First-principles data

We ran DFT-r2SCAN on Cr21Fe2C6 [Fm-3m] and found that its unit cell volume is 1177 Å³ and its number of atoms in the cell is 116.
We ran DFT-PBEsol on orthorhombic InS and found that its cell volume V (8 atoms) is 184.9 Å³.
When CsCu3STe [Cm] is calculated with DFT-HSE06 (remark: doubtful: it relaxed to a cell whose proportions differ from the given one's by over 8%), the volume of the conventional unit cell (12 atoms) is 387.2 Å³.
We ran r2SCAN+D3(BJ)-ATM on yttrium hafnium niobium silicide (Y2HfNbSi2) [No. 115] and found that its unit cell volume is 128.5 Å³ and its number of atoms in the cell is 6.
When zinc-blende MgSe is calculated with DFT-r2SCAN, the conventional cell volume (Z = 4) is 210.3 Å³ and the volume per atom is 26.29 Å³.
When ordered Y4BiTe1.5S1.5 [No. 12] is calculated with DFT-PBEsol, the unit cell volume is 829.7 Å³, the number of atoms in the cell is 32 and the volume per atom is 25.93 Å³.
We ran DFT-HSE06 on potassium lead iridium hydride (KPbIrH6) [No. 216] and found that its volume of the unit cell (Z = 4) is 458.6 Å³.
We ran vdW-DF2 on ZnIr2Ge [Fm-3m] and found that its unit cell volume is 250.9 Å³, its number of formula units Z is 4 and its volume per atom is 15.68 Å³.
We ran DFT-r2SCAN on erbium cobalt silicide (ErCo3Si2) [No. 74] and found that its unit cell volume (24 atoms) is 314.2 Å³.
We ran DFT-r2SCAN on the Ni-Ag-Cu compound NiAgCu6 [No. 25] and found that its unit cell volume is 96.74 Å³ and its number of formula units Z is 1.
We ran PET-MAD-S 1.6+D3(BJ) (machine-learned potential) on CuPt-ordered In0.5Ga0.5Sb and found that its unit-cell volume (hexagonal axes, 12 atoms) is 377.5 Å³.
We ran DFT-r2SCAN on Al2CS [No. 166] and found that its cell volume (hexagonal axes, 24 atoms) is 381.1 Å³.
When silver bismuth sulfide (AgBi3S6) [No. 2] is calculated with MACE-MPA-0 (machine-learned potential), the cell volume is 253.0 Å³ and the number of atoms in the cell is 10.
When Ti4In2CO [P-3m1] is calculated with DFT-HSE06, the cell volume (8 atoms) is 115.7 Å³.
We ran r2SCAN+rVV10 on Ni3CuGe3Si [Pm] and found that its unit cell volume is 105.8 Å³ and its number of atoms in the cell is 8.
We ran DFT-PBEsol on iridium gallium arsenide (Ir2GaAs) [No. 187] and found that its unit-cell volume (Z = 1) is 64.39 Å³.
We ran BLYP on HfCr2N [Cmmm] and found that its unit cell volume is 103.1 Å³ and its number of atoms in the cell is 8.
When molybdenum zirconium sulfide (Mo3ZrS8) [No. 187] is calculated with GFN1-xTB (tight binding) (remark: doubtful: it relaxed to a cell whose proportions differ from the given one's by over 8%), the unit cell volume (12 atoms) is 223.4 Å³.
When Au2O4S [No. 70] is calculated with r2SCAN+D4, the cell volume (56 atoms) is 904.9 Å³.
We ran r2SCAN+rVV10 on hafnium titanium tin carbide (HfTiSn2C4) [No. 156] and found that its cell volume is 121.9 Å³, its number of formula units Z is 1 and its volume per atom is 15.24 Å³.
When yttrium copper antimonide (Y5Cu4Sb3) [No. 164] is calculated with DFT-r2SCAN, the conventional cell volume is 288.0 Å³ and the number of atoms in the cell is 12.
When magnesium aluminum telluride (MgAl2Te4) [No. 82] is calculated with r2SCAN+rVV10, the unit cell volume (Z = 2) is 451.1 Å³.
When nickeline (AsNi) is calculated with PET-OMat-S (machine-learned potential), the volume of the conventional unit cell (Z = 2) is 57.49 Å³.
We ran DFT-r2SCAN on MnFe2Ni2 [P4/mmm] and found that its volume of the conventional unit cell (10 atoms) is 118.1 Å³ and its volume per atom is 11.81 Å³.